{"formula": "AgIn5S8", "sg": "F-43m", "case": "Mn atom occupying an In lattice site, site 16e at 0.63 0.63 0.63", "xc": "DD-RSH-CAM", "(+/0) charge transition level above the VBM [eV]": 0.30, "(+/0) charge transition level below the CBM [eV]": 0.98, "(0/−) charge transition level above the VBM [eV]": 0.62, "(0/−) charge transition level below the CBM [eV]": 0.66}
{"formula": "Sm2O2(CN2)", "sg": "P-3m1", "case": "native Sm interstitial", "xc": "hybrid DFT (HSE06)", "remark": "further charges may be stable; 4f levels left out", "(3+/2+) charge transition level above the VBM [eV]": 2.75, "(3+/2+) charge transition level below the CBM [eV]": 2.30, "(2+/+) charge transition level above the VBM [eV]": 2.91, "(2+/+) charge transition level below the CBM [eV]": 2.14, "(+/0) charge transition level above the VBM [eV]": 3.84, "(+/0) charge transition level below the CBM [eV]": 1.21}
{"formula": "gallium nitride (GaN)", "case": "complex of a Ca atom occupying a Ga lattice site and a C atom occupying a N lattice site", "xc": "DFT (r2SCAN)", "(2+/−) charge transition level above the VBM [eV]": 0.22, "(−/2−) charge transition level above the VBM [eV]": 2.23}
{"formula": "Hf2ZrPt4Sb4", "sg": "I-42m", "case": "Sn on Sb's site, site 4e at 0 0 0.27", "xc": "r2SCAN with HSE06 band edges", "(0/−) charge transition level above the VBM [eV]": 0.02, "(0/−) charge transition level below the CBM [eV]": 1.45}
{"formula": "Y4GeO8", "sg": "Pnma", "case": "Cl atom occupying an O lattice site, site 4c at 0.12 0.25 0.78", "xc": "hybrid DFT (HSE06)", "(+/−) charge transition level above the VBM [eV]": 3.63, "(+/−) charge transition level below the CBM [eV]": 1.37}
{"formula": "RuPSe", "sg": "P2_1/c", "case": "Ru vacancy", "xc": "r2SCAN with HSE06 band edges", "remark": "further charges may be stable", "(+/0) charge transition level above the VBM [eV]": 0.40, "(+/0) charge transition level below the CBM [eV]": 0.41, "(0/−) charge transition level above the VBM [eV]": 0.62, "(0/−) charge transition level below the CBM [eV]": 0.20, "(−/2−) charge transition level above the VBM [eV]": 0.72, "(−/2−) charge transition level below the CBM [eV]": 0.10}
{"formula": "monocalcium aluminate-II", "case": "Al-on-Ca antisite, site 4e at 0.0 0.21 0.13", "xc": "hybrid DFT (HSE06)", "remark": "further charges may be stable", "(+/−) charge transition level above the VBM [eV]": 5.37, "(+/−) charge transition level below the CBM [eV]": 0.89}
{"formula": "Tb3CuSiSe7", "sg": "P6_3", "case": "P atom occupying a Si lattice site", "xc": "hybrid DFT (HSE06)", "remark": "further charges may be stable; 4f levels left out", "(+/−) charge transition level above the VBM [eV]": 1.74, "(+/−) charge transition level below the CBM [eV]": 0.62}
{"formula": "BaMg3(CO3)4", "sg": "R32", "case": "F atom occupying an O lattice site, site 9e at 0.87 0 0.5", "xc": "hybrid DFT (HSE06)", "(+/0) charge transition level above the VBM [eV]": 3.76, "(+/0) charge transition level below the CBM [eV]": 3.05, "(0/−) charge transition level above the VBM [eV]": 4.13, "(0/−) charge transition level below the CBM [eV]": 2.68}
{"formula": "bixbyite indium oxide", "sg": "Ia-3", "case": "complex of a Mo atom occupying an In lattice site and a C atom occupying an O lattice site", "xc": "hybrid DFT (HSE06)", "remark": "C_O–Mo_In(+6) has rearranged away from the named sites; C_O–Mo_In(+6) may not be converged; the host may rearrange around C_O–Mo_In(+6); a level of C_O–Mo_In may be missing", "(6+/3+) charge transition level above the VBM [eV]": 1.20, "(6+/3+) charge transition level below the CBM [eV]": 1.41}
{"formula": "La2MgPtO6", "sg": "P21/c", "case": "Pt on La's site", "xc": "hybrid DFT (HSE06)", "(+/0) charge transition level above the VBM [eV]": 1.13, "(+/0) charge transition level below the CBM [eV]": 2.77, "(0/−) charge transition level above the VBM [eV]": 1.22, "(0/−) charge transition level below the CBM [eV]": 2.68, "(−/2−) charge transition level above the VBM [eV]": 2.89, "(−/2−) charge transition level below the CBM [eV]": 1.01}
{"formula": "Cd3Se2S", "sg": "Cc", "case": "native Se interstitial", "xc": "hybrid DFT (HSE06)", "(2+/+) charge transition level above the VBM [eV]": 0.14, "(2+/+) charge transition level below the CBM [eV]": 1.55, "(+/0) charge transition level above the VBM [eV]": 0.50, "(+/0) charge transition level below the CBM [eV]": 1.19}
{"formula": "AgCuZnSiTe4", "sg": "I-4", "case": "Cu-on-Zn antisite", "xc": "hybrid DFT (HSE06)", "(0/−) charge transition level above the VBM [eV]": 0.04, "(0/−) charge transition level below the CBM [eV]": 0.94}
{"formula": "K4(H2P2O7)2·H2O", "sg": "C2/c", "case": "Cl atom occupying an O lattice site, site 4e at 0 0.5 0.25", "xc": "hybrid DFT (HSE06)", "(+/−) charge transition level above the VBM [eV]": 4.28, "(+/−) charge transition level below the CBM [eV]": 2.83}
{"formula": "monoclinic ZrO2", "sg": "P21/c", "case": "Ca on Zr's site next to Nb on Zr's site", "xc": "hybrid DFT (HSE06)", "(−/2−) charge transition level above the VBM [eV]": 4.23, "(−/2−) charge transition level below the CBM [eV]": 0.98, "(2−/3−) charge transition level above the VBM [eV]": 4.84, "(2−/3−) charge transition level below the CBM [eV]": 0.37}
{"formula": "Li5TaO5", "sg": "C2/m", "case": "Li vacancy, site 2a at 0 0 0", "xc": "r2SCAN with HSE06 band edges", "(0/−) charge transition level above the VBM [eV]": 1.44, "(0/−) charge transition level below the CBM [eV]": 3.93}
{"formula": "ordered Hf0.5Zr0.5O2", "sg": "Pc", "case": "complex of a Zr vacancy and a F atom occupying an O lattice site, an ordered alloy", "xc": "hybrid DFT (HSE06)", "remark": "F_O–v_Zr(+1) can rearrange into a lower defect; the host may rearrange around F_O–v_Zr(+1); the host may rearrange around F_O–v_Zr(0); F_O–v_Zr can rearrange into a lower defect", "(+/0) charge transition level above the VBM [eV]": 1.09, "(+/0) charge transition level below the CBM [eV]": 4.49}
{"formula": "tungsten trioxide (WO3)", "sg": "Pbcm", "case": "O vacancy, site 4d at 0.5 0.74 0.25", "xc": "r2SCAN with HSE06 band edges", "remark": "further charges may be stable; The perfect crystal gains by a distortion that a defect or a carrier set off in another calculation, so it is probably unstable at 0 K, and these numbers are for the undistorted form", "(2+/+) charge transition level above the VBM [eV]": 2.73, "(2+/+) charge transition level below the CBM [eV]": 0.02, "(+/0) charge transition level above the VBM [eV]": 2.75, "(+/0) charge transition level below the CBM [eV]": 0.00}
{"formula": "ordered Mg0.5Zn0.5O", "sg": "Pmc2_1", "case": "native Zn interstitial", "xc": "hybrid DFT (HSE06)", "remark": "further charges may be stable", "(2+/+) charge transition level above the VBM [eV]": 3.37, "(2+/+) charge transition level below the CBM [eV]": 0.49}
{"formula": "scheelite-type strontium chromate", "case": "F atom occupying an O lattice site", "xc": "hybrid DFT (HSE06)", "(+/0) charge transition level above the VBM [eV]": 1.96, "(+/0) charge transition level below the CBM [eV]": 1.89}
{"formula": "Ge8Se7S", "sg": "P-1", "case": "Ga on Ge's site, site 2i at 0.35 0.46 0.12", "xc": "DD-RSH-CAM", "remark": "further charges may be stable", "(+/−) charge transition level above the VBM [eV]": 0.50, "(+/−) charge transition level below the CBM [eV]": 0.91}
{"formula": "TbErAg2Se4", "sg": "Cmm2", "case": "Mg on Tb's site", "xc": "hybrid DFT (HSE06)", "remark": "4f levels left out", "(0/−) charge transition level above the VBM [eV]": 0.02, "(0/−) charge transition level below the CBM [eV]": 1.80}
{"formula": "BaGaAlTe4", "sg": "P4/nbm", "case": "Si atom occupying a Ga lattice site", "xc": "DD-RSH-CAM", "(+/0) charge transition level above the VBM [eV]": 1.90, "(+/0) charge transition level below the CBM [eV]": 0.10}
{"formula": "Ra2B5O9I", "sg": "Pnn2", "case": "interstitial O", "xc": "hybrid DFT (HSE06)", "(0/2−) charge transition level above the VBM [eV]": 2.56, "(0/2−) charge transition level below the CBM [eV]": 2.78}